DFT results

crystal, symmetry, functional, remark, energy of mixing from PbSe and MgSe in the Fm-3m structure [meV/atom]
MgPb3Se4, "Pm-3m, no. 221", revPBE, doubtful: it includes the strain energy of another functional's geometry, 83.49